First-principles data

r²SCAN run on CdMg5S6 in C2/m, No. 12, T = 600 K finished: frequency below which phonons contribute 50% of κL in 100 nm grains = 122 cm^-1, frequency below which phonons contribute 90% of κL in 100 nm grains = 259 cm^-1
r²SCAN+rVV10 run on thallium bismuth telluride in R-3m, No. 166, T = 300 K finished: frequency below which phonons contribute 50% of κL in 100 nm grains = 31 cm^-1, frequency below which phonons contribute 90% of κL in 100 nm grains = 89 cm^-1
r²SCAN run on CuLuO2 in P63/mmc, No. 194, T = 300 K finished: frequency below which phonons contribute 50% of κL in 100 nm grains = 69 cm^-1, frequency below which phonons contribute 90% of κL in 100 nm grains = 169 cm^-1
r²SCAN+rVV10 run on tetragonal BiOBr in P4/nmm, at 600 K finished: frequency below which phonons contribute 50% of κL in 100 nm grains = 54 cm^-1, frequency below which phonons contribute 90% of κL in 100 nm grains = 322 cm^-1
r²SCAN+rVV10 run on CdHo2S4 in Fd-3m, No. 227, T = 300 K finished: frequency below which phonons contribute 50% of κL in 100 nm grains = 46 cm^-1, frequency below which phonons contribute 90% of κL in 100 nm grains = 120 cm^-1
r²SCAN run on Ba6SrZrB6O18 in R-3, No. 148, T = 600 K finished: frequency below which phonons contribute 50% of κL in 100 nm grains = 43 cm^-1, frequency below which phonons contribute 90% of κL in 100 nm grains = 153 cm^-1
r²SCAN+rVV10 run on SnMgCu2Te4 in I-4, No. 82, T = 300 K finished: frequency below which phonons contribute 50% of κL in 100 nm grains = 39 cm^-1, frequency below which phonons contribute 90% of κL in 100 nm grains = 80 cm^-1
r²SCAN+rVV10 run on AlIn2Sb3 in I-4m2, No. 119, T = 300 K finished: frequency below which phonons contribute 50% of κL in 100 nm grains = 46 cm^-1, frequency below which phonons contribute 90% of κL in 100 nm grains = 110 cm^-1